Simulation summary

Task: estimate the DFT (r2SCAN) result for CrWZr (No. 74).
Answer: stiffness matrix element C<sub>44</sub> 72.6 GPa, stiffness matrix element C<sub>55</sub> 62.0 GPa and stiffness matrix element C<sub>66</sub> 58.9 GPa

Q: What does r2SCAN+rVV10 give for In<sub>2</sub>CuAgSe<sub>4</sub> (No. 121)?
A: The Ag-site V<sub>zz</sub> is 0.26 ×10²¹ V/m², the Ag-site field-gradient asymmetry parameter is 0.00, the Cu-site V<sub>zz</sub> is -1.65 ×10²¹ V/m², the Cu-site field-gradient asymmetry parameter is 0.00, the unsigned quadrupole coupling constant (QCC) of Cu is 8.76 MHz and the highest zero-field quadrupole resonance frequency of the Cu nuclei is 4.38 MHz.

Task: estimate the perturbation theory (r2SCAN) result for Li3Hf2Zr2Ni4In3Pb (Cm) (temperature: 300, bands: hse06, carriers: electrons, doping: 19).
Answer: optical dielectric constant (AMSET input) 22.0

Q: What does r2SCAN shifted to the HSE06 gap give for NbTiBi<sub>3</sub>O<sub>9</sub> (No. 107)?
A: The ordinary refractive index at 589 nm is 2.56 and the n (E ∥ c, λ = 589 nm) is 2.45.

Task: estimate the hybrid DFT (HSE06) result for neutral antisite Co on the Ga sublattice (Co<sub>Ga</sub>) (9-fold site) in Ga<sub>4</sub>Co<sub>2</sub>Zr<sub>3</sub> (No. 174) (27-atom cell, from the pure elements) (remark: doubtful: it includes the strain energy of another functional's geometry).
Answer: formation energy E<sub>f</sub> 1.88 eV

Task: estimate the DFT (PBEsol) result for antiperovskite Sr<sub>3</sub>GeO (No. 62) (remark: doubtful).
Answer: E<sub>onset</sub> (α = 10 μm⁻¹) 0.693 eV

Q: What does DFT (r2SCAN) give for B<sub>5</sub>O<sub>3</sub>N<sub>3</sub>(10-1) surface (No. 9) (remark: may be polar)?
A: The E<sub>surf</sub> is 1.07 J/m².

Task: estimate the r2SCAN+rVV10 result for Cd2GeSiAs4 (I-4).
Answer: elongation of the Wulff shape 1, flatness of the minimum-surface-energy crystal shape 1.016, proportion of the equilibrium particle surface occupied by the dominant facet type 37 %, Wulff-averaged surface energy 0.78 J/m², formation energy ΔE<sub>f</sub> for a 5 nm crystallite -0.011 eV per atom and Wadell sphericity of the Wulff polyhedron 0.95

Task: estimate the DFT (r2SCAN) result for AgPt<sub>6</sub>Hf (No. 123).
Answer: K<sub>0</sub> 230 GPa

Q: What does DFT (r2SCAN) give for Mo<sub>9</sub>Tl<sub>2</sub>S<sub>11</sub> (No. 148)?
A: The product of resistivity and electron mean free path along the least favourable axis is 215 ×10⁻¹⁶ Ω m² and the transport spin polarisation is 8 %.

Task: estimate the r2SCAN+rVV10 result for Hg<sub>4</sub>Te<sub>3</sub>S (No. 160).
Answer: DOS at E<sub>F</sub> 0.029 per eV per atom

Q: What does r2SCAN with spin–orbit coupling give for CsCl2 (I4/mmm)?
A: The hole-band spin splitting is 0.00 meV, the k-linear spin-splitting coefficient of the valence band is 0.00 eV Å, the conduction-band spin splitting is 0.00 meV and the spin-splitting parameter α of the conduction band is 0.00 eV Å.

Q: What does DFT (r2SCAN) give for La<sub>3</sub>Ge<sub>3</sub>Si<sub>2</sub> (No. 63)?
A: The hyperbolic bandwidth is 0.00 eV and the average interband contribution to Im(ε) in the 800–2500 nm range is 43.

Task: estimate the r2SCAN+rVV10 result for the Au(111)–baddeleyite-structured ZrO<sub>2</sub>(111) interface.
Answer: interfacial spacing d 2.18 Å

Task: estimate the DFT (r2SCAN) result for Tc<sub>2</sub>ZnSr<sub>6</sub>O<sub>12</sub> (No. 12).
Answer: energy above hull (E<sub>hull</sub>) 0.0 meV per atom, cohesive energy per atom 5.35 eV per atom and mass density 5.57 g cm⁻³

Task: estimate the DFT (r2SCAN) result for AgZn2Ga (R3m).
Answer: ΔE<sub>f</sub> 0.03 eV per atom